First-principles data

1. ZnTi2Sb3 (No. 115): DFT-r2SCAN phonon-limited basal-plane resistivity at room temperature 38.05 micro-ohm cm, 300 K lattice-scattering resistivity along c 125.2 micro-ohm cm, electron-phonon coupling parameter 0.473, electronic mean free path at room temperature 3.875 nm
2. Mo2H (No. 141), keeping the V2H lattice: DFT-PBEsol phonon-limited basal-plane resistivity at room temperature 42.93 micro-ohm cm, 300 K lattice-scattering resistivity along c 40.62 micro-ohm cm, electron-phonon coupling parameter 1.365, electronic mean free path at room temperature 1.888 nm
3. Ag2ZnCa3 (No. 123): DFT-r2SCAN phonon-limited basal-plane resistivity at room temperature 17.72 micro-ohm cm, 300 K lattice-scattering resistivity along c 16.00 micro-ohm cm, electron-phonon coupling parameter 0.492, electronic mean free path at room temperature 6.866 nm